Computed values

r2SCAN gives Ba2HfO6Re (Fm-3m) a volume of the unit cell of 556.0 Å³ and a number of atoms in the cell of 40.
PBE+D3(BJ) gives OSn (Cmc2_1) a unit-cell volume (16 atoms) of 280.3 Å³ and a volume per atom of 17.52 Å³.
MACE-MPA-0 (machine-learned potential) gives Ta2S5 (I4/mmm) a volume of the unit cell (14 atoms) of 483.9 Å³.
r2SCAN gives Be2Ni3Si2 (R3m) a cell volume V (hexagonal axes) of 221.1 Å³, a number of formula units Z of 3 and a volume per atom of 10.53 Å³.
PBEsol predicts that TaIrSi (Pnma) has a unit cell volume of 174.5 Å³, a number of atoms in the cell of 12 and a volume per atom of 14.54 Å³.
PBEsol gives Al5HfTaTi (P4/mmm) a conventional cell volume of 131.5 Å³ and a number of atoms in the cell of 8.
r2SCAN predicts that RuOsSi3 (Pbcn) has a unit cell volume of 554.0 Å³ and a number of atoms in the cell of 40.
r2SCAN+rVV10 gives AuBa6N (P-31m) a conventional cell volume (8 atoms) of 399.8 Å³ and a volume per atom of 49.98 Å³.
r2SCAN predicts that BiO3Rh (R3m) has a cell volume V (hexagonal axes) of 197.0 Å³ and a number of formula units Z of 3.
r2SCAN+U+rVV10 gives CuO5Zr2 (P2_1/c) a conventional cell volume (32 atoms) of 364.5 Å³.
r2SCAN gives As2CoCr2Fe (I-42d) a volume of the conventional unit cell of 348.5 Å³, a number of formula units Z of 4 and a volume per atom of 14.52 Å³.
r2SCAN+rVV10 predicts that CuO6Y3 (P-1) has a volume of the conventional unit cell of 127.4 Å³ and a number of atoms in the cell of 10.
PBEsol predicts that CaMgPSbSr (Cmc2_1) has a cell volume V (20 atoms) of 555.2 Å³.
PBEsol gives AlHfNiPd (P6_3mc) a cell volume V of 122.3 Å³, a number of atoms in the cell of 8 and a volume per atom of 15.29 Å³.
PBEsol predicts that AuNa (Pm-3m) has a unit-cell volume of 40.33 Å³ and a number of formula units Z of 1.
PBEsol gives Au2CuLa (I4/mmm) a unit cell volume of 165.0 Å³ and a number of formula units Z of 2.